- C₁₇H₁₆O₃ (Pc): r2SCAN+rVV10 mean C Bader volume 9.8 Å³, mean H Bader volume 6.6 Å³, mean O Bader volume 13.8 Å³
- Zr₂NiSi₃ (Fmmm): r2SCAN σ_abs/V for a small spherical nanoparticle in water at λ = 400–700 nm 11 μm²/μm³, σ_abs/V for a small spherical nanoparticle in water at λ = 700–1350 nm 5.0 μm²/μm³
- BaLaIn (P4/nmm): r2SCAN magnetic transition temperature from mean-field theory (MFT) 396 K, Weiss temperature 396 K, magnon bandwidth W 644 meV
- 2H-tungsten(IV) sulfide (P6₃/mmc), Va_S–Cl_S complex: r2SCAN pairing energy (Cl_S⁺¹ + Va_S⁰ ⇌ (Cl_S-Va_S)⁺¹, positive = bound) 0.06 eV, pairing energy (Cl_S⁺¹ + Va_S⁻¹ ⇌ (Cl_S-Va_S)⁰, positive = bound) 0.62 eV, pairing energy (Cl_S⁰ + Va_S⁻¹ ⇌ (Cl_S-Va_S)⁻¹, positive = bound) 0.54 eV
- Cu3MnO6 (Cmmm): r2SCAN+U Mn atomic magnetic moment μ(Mn) 3.39 μB
- PtS₂Cl₆ (P1̄): r2SCAN+rVV10 average volume per atom 24.7 Å3/atom
- Ba₂CuAgO₈ (P1): MS0 average volume per atom 15.4 Å3/atom
- Dion–Jacobson CsBa₂Nb₃O₁₀: r2SCAN static dielectric constant 131.0
- Cu₂Mn₃O₈ (C2/m): r2SCAN crystal density 5.37 g cm⁻³, energy above the convex hull of competing phases 17 meV/atom, E_coh per atom 4.70 eV per atom; vs experimental value: density 5.23 g/cm³ (monoclinic, single crystal, directly measured density, not X-ray)
- Cs₂RbZn₃H₉ (R3̄m): HSEsol average volume per atom 13.9 Å3/atom
- Na₃InBi₂ (P2₁/c): r2SCAN+rVV10 In 5s orbital occupancy per atom 1.2, centroid of the occupied In 5s PDOS (E_F = 0) -5.65 eV, In 5p orbital occupancy per atom 2.0, Bi 6s orbital occupancy per atom 1.7, centroid of the occupied Bi 6s PDOS (E_F = 0) -10.60 eV, Bi 6p orbital occupancy per atom 4.1
- AgMo(PO₄)F₂ (P2₁/c): r2SCAN+rVV10 (remark: the magnetic order is undecided) largest site-resolved magnetic moment 1.02 μB, magnetization 0.00 T, energy change from FM to the most stable non-FM ordering 0.0 meV per magnetic atom